{"compound": "VNbC", "space_group": "C2/m, monoclinic", "system": "neutral C vacancy (next to 4 Nb and 2 V), 36-atom cell", "method": "DFT-r2SCAN", "average outward breathing displacement of the defect's nearest neighbours [Å]": 0.042, "maximum host-atom displacement [Å]": 0.127}
{"compound": "Sn₂InNi₈", "space_group": "Immm, orthorhombic", "system": "neutral In on the Sn site, 33-atom cell", "method": "DFT-r2SCAN", "average outward breathing displacement of the defect's nearest neighbours [Å]": 0.009, "maximum host-atom displacement [Å]": 0.049}
{"compound": "Cd₇MgSe₃Te₅", "space_group": "Cm, monoclinic", "system": "neutral Te vacancy (site 1 of 4), 32-atom cell", "method": "DFT-r2SCAN", "average outward breathing displacement of the defect's nearest neighbours [Å]": -0.315, "maximum host-atom displacement [Å]": 1.076}
{"compound": "Ga₃In₃P₄As₂", "space_group": "Pmm2, orthorhombic", "system": "neutral P on the In site (next to 2 As and 2 P), 24-atom cell", "method": "DFT-r2SCAN", "average outward breathing displacement of the defect's nearest neighbours [Å]": -0.137, "maximum host-atom displacement [Å]": 0.386}
{"compound": "PtPd2In", "space_group": "P4/mmm", "system": "neutral In-on-Pt antisite, 32-atom cell", "method": "DFT-r2SCAN", "average outward breathing displacement of the defect's nearest neighbours [Å]": 0.018, "maximum host-atom displacement [Å]": 0.126}
{"compound": "Zn₃MgO₄", "space_group": "Cmcm, orthorhombic", "system": "neutral Zn vacancy (site 1 of 2), 32-atom cell", "method": "DFT-r2SCAN", "average outward breathing displacement of the defect's nearest neighbours [Å]": 0.227, "maximum host-atom displacement [Å]": 0.304}
{"compound": "Al₂Ga₂ZnMgO₈", "space_group": "Imm2, orthorhombic", "system": "neutral O vacancy (next to 2 Al, 1 Ga and 1 Mg), 28-atom cell", "method": "DFT-r2SCAN", "average outward breathing displacement of the defect's nearest neighbours [Å]": -0.053, "maximum host-atom displacement [Å]": 0.456}
{"compound": "In₄AgAu", "space_group": "P4/mmm, tetragonal", "system": "neutral Ag vacancy, 24-atom cell", "method": "DFT-r2SCAN", "average outward breathing displacement of the defect's nearest neighbours [Å]": -0.131, "maximum host-atom displacement [Å]": 0.131}